First-principles data

crystal  symmetry  functional  result
Ac2CuO4  I4/mmm  r2SCAN+U  unit-cell volume (Z = 2) 221.2 Å³; volume per atom 15.80 Å³
MgV2O5  Cmcm  CHGNet 0.3.0 (machine-learned potential)  unit cell volume 425.3 Å³; number of formula units Z 4
Ni2PF  R-3m  CHGNet 0.3.0 (machine-learned potential)  cell volume V (hexagonal axes) 132.3 Å³; number of atoms in the cell 12; volume per atom 11.02 Å³
CaSiBr  P-3m1  DFT (LDA)  unit cell volume 145.9 Å³; number of formula units Z 2
NaCm(CO3)2  Pmc2_1  DFT-r2SCAN  volume of the conventional unit cell 228.4 Å³; number of atoms in the cell 20
Cs3Be2PaO6  P-3m1  DFT-r2SCAN  unit cell volume (12 atoms) 223.3 Å³
TaRhCu2Ni2  Imm2  HISS  unit-cell volume (Z = 2) 145.7 Å³; volume per atom 12.14 Å³
LaScTa2O8  C222  DFT-PBEsol  unit cell volume 354.4 Å³; number of formula units Z 2
BaSnN2  I-42d  DFT-HSE06  unit-cell volume 294.7 Å³; number of formula units Z 4
Zr2PdPt3Al2  P3m1  DFT-r2SCAN  volume of the conventional unit cell (8 atoms) 137.1 Å³
Sr2CoRuO6  C2/m  r2SCAN+U  volume of the unit cell (Z = 2) 239.4 Å³
Ir4Sb4TeSe3  R3  SOGGA  volume of the conventional unit cell (hexagonal axes, 36 atoms) 721.0 Å³; volume per atom 20.03 Å³